First-principles data

[r²SCAN] MnTcO₃ (space group R3̄, #148): magnetic moment = 2.0 μB/formula unit
[r²SCAN] SrCaPb₂S₄ (space group P4mm, #99): magnetic moment = 0.00 μB/formula unit
[r²SCAN] BaSnF5 (space group I4/mmm): magnetic moment = 0.00 μB/formula unit
[r²SCAN] Zn₂ThSe₄ (space group Cccm, #66): magnetic moment = 0.00 μB/formula unit
[GGA-PBE] BaCa₂I₃Br₃ (space group P2₁/m, #11): magnetic moment = 0.00 μB/formula unit
[r2SCAN+rVV10] SrBr₂ (strontium dibromide) (space group Pa3̄, #205): magnetic moment = 0.00 μB/formula unit
[GGA-PBEsol] Bi₄InTe₇ (space group P3̄m1, #164): magnetic moment = 0.00 μB/formula unit